A complex of Y on the Ca site and Y on the Ca site in alpha-calcium difluoride was studied in HSE06 hybrid DFT (remark: the host may rearrange around Y_Ca–Y_Ca(-2); shallow levels aren't counted), where its lowest charge at which the defect is stable equals -2 e.
A complex of a N vacancy and B on the Al site in aluminium nitride was studied in HSE06 hybrid DFT (remark: B_Al–v_N(-3) can rearrange into a lower defect; B_Al–v_N can rearrange into a lower defect; shallow levels aren't counted), where its lowest charge at which the defect is stable equals -3 e.
Within HSE06 hybrid DFT, a complex of S on the O site and Nb on the Hf site in m-hafnium(IV) oxide (remark: some electrons of Nb_Hf–S_O(-2) may be the host's own; a level of Nb_Hf–S_O may be missing; shallow levels aren't counted) is found to have a lowest charge at which the defect is stable of -2 e.
A complex of interstitial C and substitutional Ge in diamond (carbon) was studied in HSE06 hybrid DFT (remark: Ge_C–C_i(-2) may not be converged; shallow levels aren't counted), where its lowest charge at which the defect is stable equals -2 e.